| formula | space group | functional | remark | result |
|---|---|---|---|---|
| ZnBe₂Te₃ | P3₁ | r²SCAN+rVV10 | - | unit-cell volume (18 atoms) 435.4 Å³ |
| WGeSi | C2/c | r2SCAN | - | cell volume V 170.7 Å³; number of atoms in the cell 12; volume per atom 14.22 Å³ |
| HfTaSi₂C₄ | P3m1 | rMS-RPBEl | - | unit cell volume (Z = 1) 102.1 Å³; volume per atom 12.76 Å³ |
| Ba₂MnO₃ | Pnma | r²SCAN+U | - | conventional cell volume 422.6 Å³; number of formula units Z 4 |
| La2Sc3P4As | Imm2 | r2SCAN | - | unit cell volume 458.7 Å³; number of atoms in the cell 20; volume per atom 22.94 Å³ |
| ZrTiGe₂ | R3̄m | LDA | - | cell volume (hexagonal axes) 213.5 Å³; number of formula units Z 3 |
| Mo₂SiGe₃ | Amm2 | WC | - | unit cell volume 174.5 Å³; number of atoms in the cell 12; volume per atom 14.54 Å³ |
| Li₃SbO₄ | P4̄3n | MACE-MPA-0 (machine-learned potential) | - | unit cell volume 186.4 Å³; number of formula units Z 2; volume per atom 11.65 Å³ |
| ZrNi₂P₂ | I4/mmm | LAK | - | conventional cell volume (10 atoms) 132.3 Å³ |
| BaCaVF₆ | P3̄1c | r²SCAN+U | - | cell volume V 312.7 Å³; number of formula units Z 2 |
| C18H32CdN6O6S2 | P-1 | r²SCAN+rVV10 | - | unit cell volume (65 atoms) 553.1 Å³ |
| KTaN2 | R-3m | r²SCAN+rVV10 | - | unit-cell volume (hexagonal axes) 162.5 Å³; number of formula units Z 3 |
| LiZnGaGeP2S2 | P2 | HSE06 | - | cell volume V (16 atoms) 321.8 Å³; volume per atom 20.11 Å³ |
| δ-VN | - | r2SCAN | - | unit cell volume 69.23 Å³; number of atoms in the cell 8 |
| rock-salt SnSe | Fm-3m | rev-vdW-DF2 | - | unit cell volume 217.5 Å³; number of formula units Z 4 |
| C₁₄H₁₄IMnO₆ | P2₁ | r²SCAN+rVV10 | - | volume of the unit cell (72 atoms) 771.8 Å³; volume per atom 10.72 Å³ |
| Y₂LuScO₆ | P6̄m2 | MACE-MPA-0 (machine-learned potential) | - | unit-cell volume (10 atoms) 143.5 Å³ |
| AgPb₂TeO₆ | R3 | r2SCAN | - | volume of the conventional unit cell (hexagonal axes) 443.1 Å³; number of formula units Z 3 |
| Sc₄AsP₂Se | P4/mmm | LDA | - | volume of the conventional unit cell (8 atoms) 147.1 Å³ |
| Gd₆PuO₁₂ | R3̄ | r²SCAN+U | - | volume of the conventional unit cell (hexagonal axes) 831.6 Å³; number of atoms in the cell 57 |
| ScCo2NiB | P4/mmm | r2SCAN | - | cell volume (Z = 1) 58.00 Å³ |
| HfTiO4 | P4/mmm | PBEsol | - | conventional cell volume 59.19 Å³; number of atoms in the cell 6 |
| CaSnSeO₆ | P312 | PBEsol+D3(BJ) | - | cell volume V 113.3 Å³; number of atoms in the cell 9 |
| Na | P6₃/mmc | r2SCAN | - | unit-cell volume (2 atoms) 74.43 Å³ |
| CsYbS₂ | P6₃/mmc | PBEsol | - | cell volume V (Z = 2) 215.0 Å³ |
| SnSi₄CGe₄ | R3m | GFN1-xTB (tight binding) | - | volume of the unit cell (hexagonal axes, 30 atoms) 639.4 Å³ |
| Mn₂CrSi | I4/mmm | LDA | doubtful | cell volume V (Z = 4) 169.2 Å³; volume per atom 10.57 Å³ |
| GaHfN2 | P-3m1 | r2SCAN | - | cell volume V 112.1 Å³; number of atoms in the cell 8 |
| Na₂AlScTe₄ | P2/m | r2SCAN | - | conventional cell volume (Z = 1) 225.6 Å³ |
| La₃CoAl₃Sn₂ | P6̄2m | r2SCAN | - | volume of the unit cell 219.3 Å³; number of formula units Z 1 |
| ScAgS₂ | R3m | SevenNet-l3i5+D3(BJ) (machine-learned potential) | - | cell volume (hexagonal axes, 12 atoms) 243.6 Å³; volume per atom 20.30 Å³ |
| HgScAlSe₂Te₂ | C2 | PBEsol | - | conventional cell volume 419.1 Å³; number of atoms in the cell 14; volume per atom 29.94 Å³ |